Calculated properties

When Ba$_2$CaOsO$_6$ in I4/m, no. 87 is calculated with PET-OMat-S (machine-learned potential) (remark: not the ground state), the unit-cell volume is 302.4 Å³ and the number of atoms in the cell is 20.

When Sc$_3$Au$_4$Ga$_4$ in Immm, no. 71 is calculated with DFT-r2SCAN, the unit cell volume (Z = 2) is 398.9 Å³.

When Hf$_4$AuC$_2$Sb in P$\bar{6}$m2, no. 187 is calculated with DFT-r2SCAN, the unit cell volume (8 atoms) is 134.6 Å³ and the volume per atom is 16.83 Å³.

We ran r2SCAN+D3(BJ) on ThOI$_2$ in Cm, no. 8 and found that its volume of the conventional unit cell is 231.6 Å³ and its number of atoms in the cell is 8.